Computed values

| compound | space group | theory | result |
|---|---|---|---|
| tetragonal Pt₄Ti₂HfP₄ | I-42m, #121 | DFT-r2SCAN | volume of the unit cell 398.6 Å³; number of atoms in the cell 22 |
| cubic Pt₂ZrSc | Fm-3m, #225 | DFT-PBE | cell volume V (Z = 4) 295.8 Å³ |
| monoclinic SnRbCsTe₂Se | C2/m, #12 | r2SCAN+rVV10 | unit cell volume 1034 Å³; number of atoms in the cell 24 |
| K2NiF4-type MgRb₂F₄ | I4/mmm, #139 | DFT-HSE06 | volume of the unit cell 231.3 Å³; number of atoms in the cell 14 |